DFT results

* cubic GaCu7 [Fm-3m, no. 225]: vdW-DF conventional cell volume (32 atoms) 417.5 Å³
* tetragonal NbLaMg2O6 [I4/m, no. 87]: MACE-MPA-0 (machine-learned potential) unit cell volume (Z = 2) 284.1 Å³, volume per atom 14.21 Å³
* TiSiO4 [Cmmm]: AM05 unit-cell volume 110.0 Å³, number of atoms in the cell 12
* monoclinic Al3Ga2O8 [C2/m, no. 12]: MACE-MPA-0 (machine-learned potential) cell volume V (Z = 2) 263.0 Å³
* hexagonal VMoS4 [P-6m2, no. 187]: rev-vdW-DF2 unit cell volume (Z = 1) 104.6 Å³
* Cu24PbGe7 [Imm2]: DFT (r2SCAN) unit cell volume 813.4 Å³, number of atoms in the cell 64
* monoclinic Mn8Ca3SrO16 [Pm, no. 6]: HSEsol cell volume 298.5 Å³, number of atoms in the cell 28, volume per atom 10.66 Å³
* ZrSnS4 [P2/m]: DFT (PBE) unit cell volume (Z = 1) 164.3 Å³
* nickel (Ni): MACE-MPA-0 (machine-learned potential) conventional cell volume 43.66 Å³, number of atoms in the cell 4
* rhombohedral Rh3NiB3 [R-3, no. 148]: DFT (r2SCAN) unit cell volume (hexagonal axes, 42 atoms) 433.4 Å³
* NiNb2O6 [Pbcn]: DFT (PBEsol) volume of the conventional unit cell (36 atoms) 392.4 Å³, volume per atom 10.90 Å³
* rhombohedral Zn2Cd2SeTe3 [R3m, no. 160]: DFT (r2SCAN) conventional cell volume (hexagonal axes) 726.2 Å³, number of formula units Z 3, volume per atom 30.26 Å³
* tetragonal PtCoMn2 [P4/mmm, no. 123]: TPSS conventional cell volume 52.59 Å³, number of formula units Z 1
* Mn2InB2 [Cmmm]: PET-OMat-S (machine-learned potential) volume of the unit cell 105.7 Å³, number of formula units Z 2, volume per atom 10.57 Å³
* cubic BiAuSrBa [F-43m, no. 216]: hybrid DFT (HSE06) volume of the conventional unit cell (Z = 4) 548.8 Å³, volume per atom 34.30 Å³
* fluorite calcium fluoride: r²SCAN0 unit cell volume 159.1 Å³, number of formula units Z 4
* sillenite bismuth silicon oxide: r²SCAN+rVV10 unit cell volume 1021 Å³, number of formula units Z 2
* orthorhombic strontium aluminate (SrAl2O4) [Pnma, no. 62]: DFT (PBEsol) conventional cell volume 283.2 Å³, number of atoms in the cell 28
* tetragonal Cu2Mg3P2S [P4/mmm, no. 123]: DFT (r2SCAN) cell volume 126.9 Å³, number of atoms in the cell 8
* WRuO4 [Cmmm]: PET-OMAD-S (machine-learned potential) unit cell volume (12 atoms) 129.1 Å³
* ScRuSi [Pnma]: DFT (PBEsol) cell volume V 188.0 Å³, number of atoms in the cell 12
* FrCsRb2Pt2H4 [Amm2]: hybrid DFT (HSE06) unit cell volume 517.2 Å³, number of atoms in the cell 20
* tetragonal Al2TiTa [I4/mmm, no. 139]: DFT (PBE) unit-cell volume 131.3 Å³, number of formula units Z 2, volume per atom 16.41 Å³
* orthorhombic yttrium nickelate perovskite: DFT (r2SCAN) unit cell volume (Z = 4) 209.9 Å³, volume per atom 10.50 Å³